Calculated properties

crystal  symmetry  functional  atomic volume [Å^3/atom]
NdFeGe$_{2}$O$_{7}$  P2$_{1}$/c  r2SCAN+U  12.6